{"compound": "SrCaAg3", "space_group": "Cmcm", "method": "DFT-r2SCAN", "distance to the convex hull [meV/atom]": 13, "cohesive energy of the solid [eV per atom]": 2.78, "N(E_F) [per eV per atom]": 0.47, "unenhanced Sommerfeld coefficient γ [mJ/(mol K²)]": 5.60, "density ρ [g/cm3]": 5.60}
{"compound": "Ca4YZn5", "space_group": "P4/mmm, #123", "method": "DFT-r2SCAN", "distance to the convex hull [meV/atom]": 25, "cohesive energy of the solid [eV per atom]": 2.24, "N(E_F) [per eV per atom]": 0.63, "unenhanced Sommerfeld coefficient γ [mJ/(mol K²)]": 14.8, "density ρ [g/cm3]": 3.98}
{"compound": "ScSnTe3", "space_group": "P21/m, #11", "method": "r²SCAN+rVV10", "distance to the convex hull [meV/atom]": 49, "cohesive energy of the solid [eV per atom]": 3.83, "N(E_F) [per eV per atom]": 0.36, "unenhanced Sommerfeld coefficient γ [mJ/(mol K²)]": 4.20, "density ρ [g/cm3]": 5.73, "formation energy with SOC [eV per atom]": -0.785}
{"compound": "Y7Fe2Se2", "space_group": "Imm2", "method": "DFT-r2SCAN", "distance to the convex hull [meV/atom]": 75, "cohesive energy of the solid [eV per atom]": 4.59, "N(E_F) [per eV per atom]": 0.42, "unenhanced Sommerfeld coefficient γ [mJ/(mol K²)]": 10.9, "density ρ [g/cm3]": 5.32}
{"compound": "AsLa8S3Te4", "space_group": "R-3m, #166", "method": "r²SCAN+rVV10", "distance to the convex hull [meV/atom]": 5, "cohesive energy of the solid [eV per atom]": 5.60, "N(E_F) [per eV per atom]": 0.37, "unenhanced Sommerfeld coefficient γ [mJ/(mol K²)]": 13.8, "density ρ [g/cm3]": 6.23, "formation energy with SOC [eV per atom]": -2.086}
{"compound": "CuMgY2", "space_group": "P4/mmm, #123", "method": "DFT-r2SCAN", "distance to the convex hull [meV/atom]": 24, "cohesive energy of the solid [eV per atom]": 3.61, "N(E_F) [per eV per atom]": 0.64, "unenhanced Sommerfeld coefficient γ [mJ/(mol K²)]": 6.08, "density ρ [g/cm3]": 4.51}
{"compound": "Nd3Ni6Ga2", "space_group": "Im-3m", "method": "DFT-r2SCAN", "distance to the convex hull [meV/atom]": 15, "N(E_F) [per eV per atom]": 0.73, "unenhanced Sommerfeld coefficient γ [mJ/(mol K²)]": 19.0, "density ρ [g/cm3]": 8.42}
{"compound": "C40 tantalum disilicide (TaSi2)", "method": "DFT-r2SCAN", "distance to the convex hull [meV/atom]": 0.0, "cohesive energy of the solid [eV per atom]": 6.22, "N(E_F) [per eV per atom]": 0.31, "unenhanced Sommerfeld coefficient γ [mJ/(mol K²)]": 2.22, "density ρ [g/cm3]": 9.11, "formation energy with SOC [eV per atom]": -0.457, "measured": "Sommerfeld coefficient = 3.21 mJ/(mol K²) (low-temperature specific heat), density = 9140 kg/m³ (C40), formation enthalpy = -27.7 kcal/mol (C40, 298 K)"}